DFT results

crystal & space group & method & remark & result \\
\hline
Ni4Fe & Immm, no. 71 & EAM (force field) & - & unit-cell volume (10 atoms) 106.0 Å³ \\
NiAsS4 & C2/m, no. 12 & r²SCAN+rVV10 & - & unit-cell volume 219.9 Å³; number of atoms in the cell 12 \\
Ir3Cu & P-6m2 & GGA-PBEsol & - & unit-cell volume (Z = 1) 54.32 Å³ \\
ordered Ta0.25Nb0.75Zn & I4mm, no. 107 & GGA-PBEsol & - & unit-cell volume (16 atoms) 260.4 Å³; volume per atom 16.27 Å³ \\
ordered In0.5Ga0.5P & Pmn21, no. 31 & PET-MAD-S 1.6 (machine-learned potential) & - & unit-cell volume (8 atoms) 183.0 Å³ \\
Ir2CoMn3Si6 & C2/m, no. 12 & MACE-MPA-0 (machine-learned potential) & - & unit-cell volume (24 atoms) 273.4 Å³ \\
CuNCO & Cmcm, no. 63 & rVV10 & doubtful: two programs disagree under rVV10 & unit-cell volume (Z = 4) 216.9 Å³ \\
Ag2CrInO4 & C2/m & MACE-MPA-0 (machine-learned potential) & not the ground state & unit-cell volume 224.0 Å³; number of formula units Z 2 \\
Pt2B & Fm-3m, no. 225 & r²SCAN & - & unit-cell volume (Z = 4) 155.0 Å³; volume per atom 12.92 Å³ \\
ZnPrRbS3 & Pnma, no. 62 & r²SCAN+rVV10 & - & unit-cell volume 599.0 Å³; number of formula units Z 4 \\
Mo3NiB3 & Cmcm & GGA-PBEsol & - & unit-cell volume 283.2 Å³; number of atoms in the cell 28 \\
Ru3Ni5 & Cmmm & SevenNet-l3i5 (machine-learned potential) & - & unit-cell volume (Z = 2) 191.3 Å³ \\
BiKCs2F6 & I4/m, no. 87 & r²SCAN+rVV10 & - & unit-cell volume 426.6 Å³; number of formula units Z 2 \\
hexagonal InFeO3 & - & r²SCAN+rVV10 & - & unit-cell volume (Z = 2) 116.4 Å³ \\
Y2S2Te & P-3m1, no. 164 & GGA-PBEsol & - & unit-cell volume (5 atoms) 128.0 Å³; volume per atom 25.60 Å³ \\
α-manganese sulfate & - & GGA-PBE & - & unit-cell volume (Z = 4) 301.5 Å³ \\
SiGe & P-6m2 & PET-MAD-S 1.6 (machine-learned potential) & - & unit-cell volume 171.2 Å³; number of formula units Z 4 \\
Al5AgTe8 & F-43m, no. 216 & PET-MAD-S 1.6 (machine-learned potential) & - & unit-cell volume 1586 Å³; number of formula units Z 4 \\
RbCd4As3 & R-3m & GGA-PBEsol & - & unit-cell volume (hexagonal axes) 634.4 Å³; number of atoms in the cell 24 \\
tetragonal molybdenum dioxide & - & HSE & - & unit-cell volume 67.67 Å³; number of atoms in the cell 6 \\
NbAlPbLaO6 & P4/nmm, no. 129 & r²SCAN+rVV10 & - & unit-cell volume 242.4 Å³; number of atoms in the cell 20 \\
ordered In0.5Ga0.125Al0.375P & I-4m2, no. 119 & r²SCAN & - & unit-cell volume 734.4 Å³; number of atoms in the cell 32 \\
ScHf3O6 & Cmm2 & r²SCAN & - & unit-cell volume (20 atoms) 216.6 Å³ \\
YPr2K3S6 & C2/m, no. 12 & GGA-PBEsol & - & unit-cell volume 629.4 Å³; number of atoms in the cell 24 \\